Computed values

crystal; symmetry; theory; result
BAs3O6; P-1; r2SCAN+rVV10; "energy gain on self-trapping of an excess electron 1.06 eV; electron polaron level depth (E_CBM − ε_pol) 3.11 eV; electron self-trapping energy at a metal or metalloid site 1.06 eV"
Sr5Mo2N7; P-1; r2SCAN+rVV10; "energy gain on self-trapping of an excess electron 0.10 eV; electron polaron level depth (E_CBM − ε_pol) 0.51 eV"